Compound & Space group & Theory & Result \\
\hline
monoclinic Na$_{2}$NiF$_{5}$ & C2/c & r²SCAN+U & mean electron effective mass 49.00 m_e \\
MnP-type rhodium monoarsenide & - & DFT-PBEsol & phonon-limited resistivity at 300 K 53.4 μΩ cm \\